DFT results

compound  symmetry  theory  E_form [eV/atom]
WSn4C5  P3m1  BEEF-vdW  0.8